{"formula": "face-centered cubic Au(111)/grossite CaAl4O7(100) interface, fit 2", "xc": "r²SCAN+rVV10", "shortest distance across [Å]": 2.35, "interface dipole [eV]": 0.927}
{"formula": "orthorhombic C4H6MnO6", "sg": "#19", "xc": "r²SCAN+U+rVV10", "bulk over shear modulus": 2.56, "longitudinal sound speed [km/s]": 4.81, "transverse sound speed [km/s]": 2.44, "mean sound speed [km/s]": 2.73, "Debye temperature [K]": 386, "minimum lattice thermal conductivity [W/(m K)]": 1.2}
{"formula": "trigonal Cd1 O6 Pt1 Pu1", "sg": "#163", "xc": "r²SCAN", "electrons per atom (filled shells, Cd 4d)": 9.9, "band centre from the valence band top (filled shells, Cd 4d) [eV]": -6.97, "electrons per atom (filled shells, Pt 5d)": 7.5, "band centre from the valence band top (filled shells, Pt 5d) [eV]": -4.28, "electrons per atom (filled shells, Pu 6d)": 1.5, "band centre from the valence band top (filled shells, Pu 6d) [eV]": -4.54}
{"formula": "orthorhombic O7 Sn2 Ta2", "sg": "#36", "xc": "HSE", "net magnetic moment [μB/atom]": 0.00}
{"formula": "tetragonal Fe4 Pd1 Ti5", "sg": "#123", "xc": "r²SCAN", "nearest neighbours (Ti–Fe) [Å]": 2.54, "nearest neighbours (Ti–Pd) [Å]": 2.76}
{"formula": "monoclinic calcium titanate", "sg": "#14", "xc": "r²SCAN", "energy above hull [meV/atom]": 93, "cohesive energy [eV/atom]": 6.41, "density [g/cm³]": 3.51, "measured": "CaTiO3 (Pnma): density 4 g/cm³"}
{"formula": "monoclinic Au4 Ga1 Sb1 Sn2", "sg": "#10", "xc": "r²SCAN", "remark": "elastically unstable", "density [g/cm³]": 11.4}
{"formula": "K3Ta3O6(BO3)2", "sg": "P-62m", "case": "at 300 K", "xc": "r²SCAN", "median free path (heat carriers) [nm]": 3.4, "median speed (heat carriers) [km/s]": 3.4, "median lifetime (heat carriers) [ps]": 1.1}
{"formula": "Sc2PdSi2", "sg": "C2/m", "xc": "r²SCAN", "net magnetic moment [μB/atom]": 0.11}
{"formula": "I-42d CdSiAs2(110) on Fd-3m Ge(110)", "xc": "r²SCAN+rVV10 with dielectric-dependent hybrid r²SCAN band edges", "remark": "not checked against measurements", "valence offset (film less substrate) [eV]": -0.81, "conduction offset (film less substrate) [eV]": 0.12}
{"formula": "monoclinic Ni1 O6 Sm2 Sn1", "sg": "#14", "xc": "r²SCAN+U", "field gradient Vzz (Ni) [×10²¹ V/m²]": 0.84, "field gradient's asymmetry (Ni)": 0.32, "quadrupole coupling size (Ni) [MHz]": 3.30, "highest NQR line (Ni) [MHz]": 1.68, "field gradient Vzz (Sn) [×10²¹ V/m²]": -2.30, "field gradient's asymmetry (Sn)": 0.75}
{"formula": "monoclinic potassium dithiomolybdate", "sg": "#15", "xc": "r²SCAN+rVV10", "bulk over shear modulus": 2.28, "longitudinal sound speed [km/s]": 3.49, "transverse sound speed [km/s]": 1.83, "mean sound speed [km/s]": 2.05, "Debye temperature [K]": 216, "minimum lattice thermal conductivity [W/(m K)]": 0.50}
{"formula": "orthorhombic silver nitrite", "sg": "#44", "xc": "r²SCAN+rVV10", "density [g/cm³]": 4.99, "energy above competing phases [meV/atom]": 103, "cohesive energy [eV/atom]": 3.60, "measured": "density 4.453 g/cm³ (orthorhombic, 299 K)"}
{"formula": "triclinic As26 Ga27 N1", "sg": "#1", "case": "C_{N}", "xc": "HSE", "transition level above valence band (0/-1) [eV]": 0.02, "transition level below conduction band (0/-1) [eV]": 1.04}
{"formula": "triclinic F8 O2 V2 Zn1", "sg": "#2", "xc": "r²SCAN+rVV10", "vibrational free energy (50 K) [meV/atom]": 63, "vibrational free energy (100 K) [meV/atom]": 61, "vibrational free energy (200 K) [meV/atom]": 49, "vibrational free energy (298 K) [meV/atom]": 29, "vibrational free energy (600 K) [meV/atom]": -68, "vibrational free energy (1000 K) [meV/atom]": -252}
{"formula": "orthorhombic K3 Se4 Ta1", "sg": "#62", "xc": "r²SCAN+rVV10", "bulk over shear modulus": 2.24, "longitudinal sound speed [km/s]": 2.76, "transverse sound speed [km/s]": 1.46, "mean sound speed [km/s]": 1.63, "Debye temperature [K]": 153, "minimum lattice thermal conductivity [W/(m K)]": 0.31}